Calculations on n-type conduction in Sr2GeTe2S2 in P21/m with HSE06+SOC yield a S (600 K, doping 1e+18 cm⁻³) of -505 μV/K, a S (600 K, doping 1e+19 cm⁻³) of -310 μV/K, a S (600 K, doping 1e+20 cm⁻³) of -135 μV/K and a S (600 K, doping 1e+21 cm⁻³) of -59 μV/K.
Calculations on a (110)-oriented surface of NbAuAl in I4mm (8.4 Å thick film) with hybrid DFT (HSE06) (remark: doubtful: it includes the strain energy of another functional's geometry) yield a specific surface energy of 1.6 J m⁻².
With DFT (r2SCAN), we obtain for Mg2Si2As3P in C2 a stiffness coefficient c46 of 4.6 GPa.
Calculations on TlZrS2Cl in P21/m with r2SCAN+rVV10 yield an effective hole mass parallel to a of 0.45 m_0, a hole effective mass along b of 0.96 m_0 and a hole effective mass perpendicular to the ab plane of 12 m_0.
Calculations on sulfur at the fluorine position in YSnF7 in P21/c (atomic position 4e: 0.02, 0.74, 0.95) with hybrid DFT (HSE06) (remark: further charges may be stable) yield a transition level ε(+3/+2) measured from the VBM of 1.91 eV, a transition level ε(+3/+2) measured down from the CBM of 5.75 eV, a transition level ε(+2/+1) measured from the VBM of 2.80 eV, a transition level ε(+2/+1) measured down from the CBM of 4.87 eV, a transition level ε(+1/0) measured from the VBM of 3.48 eV and a donor ionization energy (+1/0) of 4.19 eV.
Calculations on MnFe2Ni in R-3m with DFT (PBEsol) (remark: doubtful) yield a lowest optical-branch frequency at the BZ center (negative for an imaginary mode) of 111.8 cm-1.
With DFT (PBEsol), we obtain for KGeAs in P3m1 a B0 of 34 GPa.
Calculations on Hf2TiVO8 in Pmm2 with DFT (LDA) yield a mean density of states in a window of roughly ±0.4 eV centred on EF of 0.254 states/eV per atom, a spin polarization near EF of 79.92 % and a highest spin magnetic moment among all atomic sites of 0.864 μB.
Calculations on Ti3Co4Cu in R-3m with DFT (PBEsol) yield a ρ_calc of 7.68 g/cm3, an energy above the convex hull of competing phases of -10 meV atom⁻¹ and a DOS(EF) of 0.77 per eV per atom.
With DFT (r2SCAN), we obtain for La4NiAg in P21/m a stiffness coefficient c46 of -3.0 GPa.
With r2SCAN+U, we obtain for LiMoP2O7 in P21 a ratio of bulk modulus to shear modulus of 1.61, a speed of sound (longitudinal) of 6.09 km s⁻¹, a shear-wave speed cs of 3.55 km s⁻¹, an average sound speed v_avg of 3.93 km s⁻¹, a Debye temperature θD of 503 K and a lower limit of lattice thermal conductivity of 1.4 W/m-K.
With DFT (r2SCAN), we obtain for Rh9Ir2Cu in P4/mmm a stiffness coefficient c11 of 441 GPa, a stiffness coefficient c12 of 209 GPa, a stiffness coefficient c13 of 205 GPa, a stiffness coefficient c33 of 428 GPa, a stiffness coefficient c44 of 180 GPa and a stiffness coefficient c66 of 184 GPa.
With DFT (r2SCAN), we obtain for BaSiO3 in C2/c an atomic volume of 17 A^3/atom.
With DFT (r2SCAN), we obtain for Ta3NiB3 in Cmcm a density of states at the Fermi level with spin-orbit coupling of 0.46 per eV per atom and a spin-orbit-corrected cohesive energy E_coh of 7.30 eV/atom.
Calculations on NaGa3Se5 in P21/c with r2SCAN+rVV10 yield a computed Kane energy at the minimum direct band gap of 0.00 eV.
With DFT (r2SCAN), we obtain for ZnGa2Al9 in P4/mmm a stiffness coefficient c11 of 128 GPa, a stiffness coefficient c12 of 61.3 GPa, a stiffness coefficient c13 of 64.0 GPa, a stiffness coefficient c33 of 130 GPa, a stiffness coefficient c44 of 32.3 GPa and a stiffness coefficient c66 of 30.6 GPa.